{"formula": "non-crystalline SiN (atomic ratio Si:N = 42.9:57.1)", "case": "Sr incorporated on the Si site, average over sites", "xc": "HSE06", "remark": "this method missed its lab check in oxides; a learned potential made the glass; only 2 of 6 sites gave a value", "vertical trap level above the valence band edge for q = -2 → -1 [eV]": 0.52, "Ec − E_vert(-2→-1) [eV]": 3.64}
{"formula": "amorphous La2Si2O7", "case": "Pt on Si's site, mean over sites", "xc": "HSE06", "remark": "this method missed its lab check; a learned potential made the glass", "vertical trap level above the valence band edge for q = 0 → -1 [eV]": 3.57, "Ec − E_vert(0→-1) [eV]": 2.26, "vertical trap level above the valence band edge for q = -1 → 0 [eV]": 0.60, "Ec − E_vert(-1→0) [eV]": 5.23}
{"formula": "non-crystalline O-Sn (33.3 at.% Sn, balance O)", "case": "Cu interstitial, average over sites", "xc": "HSE06", "remark": "this method missed its lab check; a learned potential made the glass; often inside a band", "vertical trap level above the valence band edge for q = +2 → +3 [eV]": -0.56, "Ec − E_vert(+2→+3) [eV]": 2.86}
{"formula": "non-crystalline Si-N-O (40 at.% N and 20 at.% O, balance Si)", "case": "Pt incorporated on the Si site, average over sites", "xc": "HSE06", "remark": "this method missed its lab check in oxides; a learned potential made the glass; only 3 of 6 sites gave a value", "vertical trap level above the valence band edge for q = +1 → 0 [eV]": 1.67, "Ec − E_vert(+1→0) [eV]": 3.18}
{"formula": "non-crystalline O-La (40 at.% La, balance O)", "case": "B interstitial, average over sites", "xc": "HSE06", "remark": "this method missed its lab check; a learned potential made the glass", "vertical trap level above the valence band edge for q = +1 → +2 [eV]": 1.54, "Ec − E_vert(+1→+2) [eV]": 3.27}
{"formula": "amorphous Si4O5N2", "case": "C on O's site, mean over sites", "xc": "HSE06", "remark": "this method missed its lab check in oxides; a learned potential made the glass; HSE06 spreads holes too much in silica", "vertical trap level above the valence band edge for q = +2 → +1 [eV]": 2.31, "Ec − E_vert(+2→+1) [eV]": 3.15, "vertical trap level above the valence band edge for q = +1 → 0 [eV]": 3.78, "Ec − E_vert(+1→0) [eV]": 1.75, "vertical trap level above the valence band edge for q = 0 → -1 [eV]": 4.32, "Ec − E_vert(0→-1) [eV]": 1.16}
{"formula": "non-crystalline O-Zr (33.3 at.% Zr, balance O)", "case": "Pt incorporated on the Zr site, average over sites", "xc": "HSE06", "remark": "this method missed its lab check; a learned potential made the glass", "vertical trap level above the valence band edge for q = -3 → -2 [eV]": 2.59, "Ec − E_vert(-3→-2) [eV]": 2.62, "vertical trap level above the valence band edge for q = -4 → -3 [eV]": 2.34, "Ec − E_vert(-4→-3) [eV]": 2.84}
{"formula": "non-crystalline O-Al-Si (25 at.% Al and 12.5 at.% Si, balance O)", "case": "Cr incorporated on the Si site, average over sites", "xc": "HSE06", "remark": "this method missed its lab check; a learned potential made the glass; HSE06 spreads holes too much in silica; often inside a band", "vertical trap level above the valence band edge for q = 0 → +1 [eV]": -0.42, "Ec − E_vert(0→+1) [eV]": 6.16, "vertical trap level above the valence band edge for q = -1 → -2 [eV]": 6.54, "Ec − E_vert(-1→-2) [eV]": -0.77}
{"formula": "non-crystalline O-Ta (28.6 at.% Ta, balance O)", "case": "Pd incorporated on the Ta site, average over sites", "xc": "HSE06", "remark": "this method missed its lab check; a learned potential made the glass", "vertical trap level above the valence band edge for q = 0 → -1 [eV]": 3.24, "Ec − E_vert(0→-1) [eV]": 1.64, "vertical trap level above the valence band edge for q = -1 → 0 [eV]": 0.29, "Ec − E_vert(-1→0) [eV]": 4.62, "vertical trap level above the valence band edge for q = -1 → -2 [eV]": 3.60, "Ec − E_vert(-1→-2) [eV]": 1.29}